According to HSE06+D3(BJ), C₆H₈O₄ (#1) (at p = 4 GPa) (remark: doubtful) has an average electron effective mass of 2.23 m0.
According to r²SCAN+rVV10, C₄H₆Ag₂F₆O₇S₂ (#2) has an average electron effective mass of 1.40 m0.
According to r²SCAN+rVV10, C₂H₄N₆O₂ (#15) has an average electron effective mass of 14.00 m0.
According to r²SCAN+rVV10, Zn₂MnTe₃ (#9) has an average electron effective mass of 1.40 m0.
At the DFT-r2SCAN level, Li5Ca9(BO3)7F2 (P1) shows an average electron effective mass of 0.60 m0.
At the HSE06+D3 level, C₆H₁₇SbN₂O₅ (#2) shows an average electron effective mass of 1.11 m0.
According to DFT-r2SCAN, Ga₂Mo₃O₁₂ (#60) has an average electron effective mass of 9.00 m0.
At the r²SCAN+rVV10 level, SOCl₂ (#14) shows an average electron effective mass of 4.40 m0.
According to DFT-PBEsol, Rb₃KNa₂Li₂Te₄ (#42) has an average electron effective mass of 0.22 m0.
According to r²SCAN+rVV10, FrCmSe₄ (#125) has an average electron effective mass of 0.51 m0.
At the r²SCAN+rVV10 level, K₂BiScSe₄ (#10) shows an average electron effective mass of 0.96 m0.
At the SCAN level, LiTiPdGa (#216) shows an average electron effective mass of 2.16 m0.
At the DFT-PBEsol level, Pb₃SnHf₂O₉ (#123) (at p = 1.5 GPa) (remark: doubtful) shows an average electron effective mass of 0.27 m0.
According to DFT-r2SCAN, KHSiO₃ (#64) has an average electron effective mass of 0.51 m0.
According to DFT-HSE06, Mg3PbSe4 (Pmmm) has an average electron effective mass of 0.29 m0.
According to DFT-r2SCAN, pyrite-type GeN₂ ((001) in-plane biaxial strain of -1%) has an average electron effective mass of 0.52 m0.
According to DFT-PBEsol, SrSnO₃ (#74) ((100) in-plane biaxial strain of +1%) has an average electron effective mass of 0.34 m0.
At the DFT-r2SCAN level, Zn₂GaPN₄ (#82) shows an average electron effective mass of 0.31 m0.
According to r²SCAN+rVV10, C₁₁H₁₃N₅O₅ (#1) has an average electron effective mass of 5.70 m0.
At the DFT-r2SCAN level, CaB₂C₂ (#140) shows an average electron effective mass of 0.60 m0.
According to TPSS, RaAs₂O₆ (#162) has an average electron effective mass of 0.41 m0.
At the DFT (LDA) level, B₄P₃As (#38) (remark: doubtful) shows an average electron effective mass of 0.30 m0.
At the DFT-r2SCAN level, AgWSbO6 (P-31c) shows an average electron effective mass of 0.68 m0.
According to r²SCAN+rVV10, Pb₂ThF₈ (#12) has an average electron effective mass of 0.96 m0.
At the SCC-DFTB+LJ (tight binding) level, C24H16S2 (P21/c) (at 1 GPa) (remark: doubtful) shows an average electron effective mass of 5.08 m0.
At the r²SCAN+D3(BJ) level, C₃H₅N₃O₈ (#36) (remark: doubtful) shows an average electron effective mass of 6.68 m0.
At the r²SCAN+U level, Cs₂FeO₄ (#62) shows an average electron effective mass of 6.50 m0.
According to DFT-r2SCAN, K₂PdTe₃O₁₂ (#166) has an average electron effective mass of 1.40 m0.
According to r²SCAN+rVV10, Ba₂HfSeS₃ (#71) has an average electron effective mass of 0.27 m0.
According to DFT-r2SCAN, Cu2ZnGeTe2S2 (C2) has an average electron effective mass of 0.19 m0.
According to mBEEF, θ-Al₂O₃ (#12) (sheared by +3.38% between the [100] and [010] axes) (remark: doubtful: the differences between the cells may be largely numerical noise or rounding) has an average electron effective mass of 0.40 m0.
At the SCAN+rVV10 level, SnSiO₄ (#149) ((0001) in-plane biaxial strain of +1.5%) shows an average electron effective mass of 0.62 m0.